First-principles data

r2SCAN+rVV10 predicts that Pm-3m YbIn(110) on Fm-3m ZrO2(110) has a minimum atom–atom distance between film and substrate of 2.26 Å and an interfacial dipole energy of 1.02 eV.
r2SCAN+rVV10 gives Fm-3m TiN(100) on Fmmm Rb2P3(111) a minimum atom–atom distance between film and substrate of 2.63 Å and an interfacial dipole energy of 0.805 eV.
r2SCAN+rVV10 gives hexagonal TaSi2(10-11) deposited on tetragonal InGaSb2(100) [zincblende (110)] a minimum atom–atom distance between film and substrate of 2.53 Å and an interfacial dipole energy of 0.47 eV.
r2SCAN+rVV10 gives face-centered cubic Pt(100) deposited on ReO3-type UO3(100) a minimum atom–atom distance between film and substrate of 1.99 Å and an interfacial dipole energy of 0.388 eV.
r2SCAN+rVV10 gives B2 PrCd(100) deposited on hexagonal GaN(11-20) a minimum atom–atom distance between film and substrate of 2.30 Å and an interfacial dipole energy of -1.79 eV.
r2SCAN+rVV10 gives tetragonal TiAl(101) deposited on monoclinic La2Si2O7(100) a minimum atom–atom distance between film and substrate of 1.94 Å and an interfacial dipole energy of 2.60 eV.
r2SCAN+rVV10 predicts that P4mm PbTiO3(100) on Fd-3m ZnAl2O4(100) has a minimum atom–atom distance between film and substrate of 1.84 Å and an interfacial dipole energy of -1.63 eV.
r2SCAN+rVV10 predicts that CrSi2-type NbGe2(10-10) deposited on tetragonal AlInP2(100) [zincblende (110)] has a minimum atom–atom distance between film and substrate of 2.36 Å and an interfacial dipole energy of -0.90 eV.
r2SCAN+rVV10 gives hexagonal Ru(0001) deposited on monoclinic HfO2(10-1), lattice match 2 a minimum atom–atom distance between film and substrate of 2.03 Å and an interfacial dipole energy of 0.946 eV.
r2SCAN+rVV10 gives trigonal Sb2Te(0001) deposited on spinel MgSc2S4(110) a minimum atom–atom distance between film and substrate of 2.96 Å and an interfacial dipole energy of -0.11 eV.
r2SCAN+rVV10 gives orthorhombic YGe3(010) deposited on layered perovskite Ca3Ti2O7(100) a minimum atom–atom distance between film and substrate of 2.17 Å and an interfacial dipole energy of 1.50 eV.
r2SCAN+rVV10 predicts that cubic HfC(100) deposited on orthorhombic Ta5B6(010) has a minimum atom–atom distance between film and substrate of 2.20 Å.